DFT results

NbOBr3 in P-421m by r2SCAN+rVV10 -> average Nb vibrational frequency ωav 216 cm-1, average O vibrational frequency ωav 418 cm-1, average Br vibrational frequency ωav 114 cm-1
Ge2MnO6 in #136, temperature: 300, grain: 20 by DFT (r2SCAN) (remark: without scattering by spins) -> lattice thermal conductivity along the most conductive direction at 300 K (BTE, r2SCAN) 44.15 W/(m K), average lattice thermal conductivity κL at 300 K without isotope scattering (Boltzmann transport equation, r2SCAN) 37.26 W/(m K), r2SCAN phonon thermal conductivity in the a direction at 300 K from Boltzmann transport theory 31.51 W/(m K), b-axis κl at T = 300 K obtained by solving the BTE with the r²SCAN functional 31.51 W/(m K), lattice thermal conductivity along the c axis at 300 K (BTE, r2SCAN) 44.15 W/(m K)
CdSb2Si in #122 by r2SCAN+rVV10 -> lattice thermal conductivity along the most conductive direction at 300 K (BTE, r2SCAN) 6.07 W/(m K)
Nb4PtZn2 in #65 by DFT (r2SCAN) -> mass density 10.17 g/cc, energy above the lowest-energy combination of other phases 41 meV atom⁻¹, cohesive energy per atom 5.23 eV/atom, electronic density of states at the Fermi level N(EF) 0.58 per eV per atom
AsS4Sc6 in #63 by hybrid DFT (HSE06) -> calculated bandgap energy 0.00 eV
NiPt2Zn3Zr3 in #189 by DFT (r2SCAN) -> σ_abs/V for a small spherical nanoparticle in water at λ = 400–700 nm 15 μm²/μm³, σ_abs/V for a small spherical nanoparticle in water at λ = 700–1350 nm 5.1 μm²/μm³
AlMoO6V in #102 by hybrid DFT (HSE06) -> calculated bandgap energy 1.75 eV
AlGaS2Se in #8, Si replacing Al, 1 in 6 by DFT (LDA) (remark: doubtful: it includes the strain energy of another functional's geometry) -> substitutional energy 2.69 eV
CeF6Fr2K in #225 by r2SCAN+U -> F 2p PDOS per atom integrated over occupied states 5.6, fluorine 2p band centre (filled states only, valence band top at zero) -5.36 eV
Al4HgMnSe8 in #81 by hybrid DFT (HSE06) -> calculated bandgap energy 2.66 eV
rutile GeO2 in #136, H-vacancy pair (H_i–V_O) by hybrid DFT (HSE06) (remark: the atom fills the vacancy) -> metastable (2+/+) double donor level above the valence band 0.95 eV, metastable (2+/+) double donor level below the conduction band 2.79 eV
MnSe4Te in #10 by r2SCAN+rVV10 -> magnetization 0.24 T, spin polarization at EF 85 %
Cu2NiSe2 in #72 by DFT (r2SCAN) -> cell volume per atom 15.3 Å3/atom
Ce2N2Se in #164, at 300 K by DFT (r2SCAN) -> phonon frequency below which 50% of the heat is carried for a grain size of 100 nm 91 cm-1, phonon frequency below which 90% of the heat is carried for a grain size of 100 nm 143 cm-1
PdSe4Te in #12 by r2SCAN+rVV10 -> monolayer electron affinity 5.08 eV, overall nucleus-to-nucleus thickness of the 2D sheet 3.22 angstrom, interlayer distance in the bulk crystal 5.85 angstrom, distance of closest approach between atoms of different layers 3.56 angstrom
AtPSe in #14 by r2SCAN+rVV10 -> closest P–Se contact distance 2.29 angstrom, closest P–At contact distance 2.65 angstrom